Computed values

Compound; Symmetry; System; Functional; Remark; Result
bismuth oxyselenide (Bi2O2Se); Immm; -; HSE06; -; calculated Eg 1.40 eV
B1 Si3 Zr5; P63/mcm; -; r²SCAN; -; formation energy -0.87 eV per atom
Cu2SnSe2Te; Imm2; -; OFR2; doubtful: it includes the strain energy of another functional's geometry; formation energy -0.23 eV per atom
Br6 K1 Pu1 V1; P-31c; -; HSE06; -; "maximum absolute site-projected moment within Pu spheres 4.81 μB; maximum absolute site-projected moment within V spheres 2.60 μB"
Al2Te3 homobilayer; -; -; r2SCAN+rVV10; this method failed a lab check: work of separation; work of separation W_sep 0.212 J/m²
C4 Hf1 Mo1 Si2; P3m1; -; HSE06; -; softest optical mode frequency at q = 0 (negative if unstable) 40.42 cm⁻¹
C2 Ge1 Nb4 Sb1; P-6m2; -; r²SCAN; -; calculated SOC-corrected band gap 0.00 eV
Co5 Hf6 Ru1; Immm; -; r²SCAN; -; ruthenium site moment 0.26 μB
Ca2 Ge2 Pd1; C2/m; -; r²SCAN; -; maximum ρλ over the transport axes 61.0 ×10⁻¹⁶ Ω m²
Mn24Al5; I-43m; -; r²SCAN; metallic, and in good metals electrons carry most of the heat; "B/G ratio 1.22; vl 5.03 km s⁻¹; S-wave velocity VS 3.15 km s⁻¹; Debye sound velocity vD 3.47 km s⁻¹; Debye characteristic temperature 434 K; minimum lattice thermal conductivity 1.1 W/mK"
Mg1 Mn1 O4 Sc1; R3m; -; r2SCAN+U; -; volume 11.3 Å³ per atom
Ga5 Mg4 Pd2; P2/m; -; r²SCAN; -; "Bader partial charge averaged over Mg sites 1.57 e; Bader partial charge averaged over Pd sites -1.51 e; Bader partial charge averaged over Ga sites -0.65 e"
Ti3In; I4/mmm; +2% uniaxial strain along [001]; LDA; -; softest optical mode frequency at q = 0 (negative if unstable) 125.8 cm⁻¹
La1 Sb1 Se1; P4/nmm; -; r2SCAN+rVV10; -; calculated SOC-corrected band gap 0.00 eV
Ge2 Pt5; P4/mmm; -; r²SCAN; -; DOS at EF 0.13 per eV per atom
Fe2P-type barium diiodide; -; -; r2SCAN+rVV10; -; dNN(Ba–I) 3.45 angstrom